Calculated properties

At the HSE06 level, TiO₂ in Imma shows a magnetic moment of 0.00 μB per formula unit.
At the r²SCAN level, LiGaGe₂ in C222₁ shows a magnetic moment of 0.00 μB per formula unit.
At the PBE level, MnCo₄Al₃ in Im3̄m shows a magnetic moment of 4.01 μB per formula unit.
At the r2SCAN+D3 level, EuBiW2O9 in Pnma shows a magnetic moment of 6.00 μB per formula unit.
At the r2SCAN+rVV10 level, Mn(SCN)₂ in C2/m shows a magnetic moment of 0.00 μB per formula unit.
At the r2SCAN+U level, MnP4O11 in P21/c (remark: the magnetic order is undecided) shows a magnetic moment of 0.00 μB per formula unit.
At the LDA level, InMnPCl in R3m (remark: another spin order may be lower) shows a magnetic moment of 3.02 μB per formula unit.
At the r2SCAN+rVV10 level, HfGe₂MoTe₃O₂F₁₆ in P1 shows a magnetic moment of 0.00 μB per formula unit.
According to r²SCAN, Mo₃S₄ in Amm2 has a magnetic moment of 0.00 μB per formula unit.
At the HSE06 level, KH₂NiPO₅ in Pmn2₁ (remark: other calculations of this phase find no net moment) shows a magnetic moment of 2.0 μB per formula unit.
At the PBE level, Ca₅La₂C in P6₃/mmc shows a magnetic moment of 0.00 μB per formula unit.
At the r2SCAN+U level, LiMnSbO₄ in P4/nmm shows a magnetic moment of 0.00 μB per formula unit.
At the r2SCAN+rVV10 level, Sn₅Te₄ in P4̄3m shows a magnetic moment of 0.00 μB per formula unit.
At the r2SCAN+U level, Mo₂Si₂O₇ in Fdd2 shows a magnetic moment of 0.00 μB per formula unit.
According to r2SCAN+U, Na₄Fe₃Ge₃O₁₂(O₃) in P4̄ has a magnetic moment of 1.0 μB per formula unit.
At the r²SCAN level, ZnZrO₃ in C2/m shows a magnetic moment of 0.00 μB per formula unit.
At the HSE06 level, MgGaON in Pca2₁ shows a magnetic moment of 0.00 μB per formula unit.
At the r2SCAN+U+rVV10 level, Mn₁₃Ge₂I₂₄ in P3̄1c (remark: the magnetic order is undecided) shows a magnetic moment of 0.00 μB per formula unit.
According to r2SCAN+rVV10, MnHf₃Te₄ in P3̄m1 (remark: the magnetic order is undecided) has a magnetic moment of 0.00 μB per formula unit.
According to r²SCAN, HgMo₇Si₁₄N₂₈ in P6̄m2 has a magnetic moment of 0.00 μB per formula unit.
According to r2SCAN+rVV10, In₂C₃Te₃ in P3̄m1 has a magnetic moment of 0.00 μB per formula unit.
According to r²SCAN, Ca₂ZnWN₄ in I4̄ has a magnetic moment of 0.00 μB per formula unit.
At the r2SCAN+U level, Sr3TiVO7 in I4mm shows a magnetic moment of 0.00 μB per formula unit.
According to HSE06, MgZn₈GeF₂₀ in C2/m has a magnetic moment of 0.00 μB per formula unit.
According to r²SCAN, Ni₂FeTe₂ in P2₁/m has a magnetic moment of 2.98 μB per formula unit.
At the r²SCAN level, Fe₃PtPd₂Ni₂ in Amm2 (remark: another spin order may be lower) shows a magnetic moment of 11.55 μB per formula unit.
According to vdW-DF-cx, NbMoV₂O₈ in Pmmm (remark: another spin order may be lower) has a magnetic moment of 3.74 μB per formula unit.
At the r2SCAN+U level, CrSb₃O₆ in R3m shows a magnetic moment of 0.00 μB per formula unit.
According to r²SCAN, Dy₂Pt₄Ga₃ in R3̄m (remark: 4f moments left out) has a magnetic moment of 0.00 μB per formula unit.
According to r2SCAN+D4, NbOF₃ in Imm2 has a magnetic moment of 0.00 μB per formula unit.
According to r²SCAN, Mg₂Cu₃Zn in R3̄m has a magnetic moment of 0.00 μB per formula unit.
According to r²SCAN, Lu2Cu2Se3S in P21 has a magnetic moment of 0.00 μB per formula unit.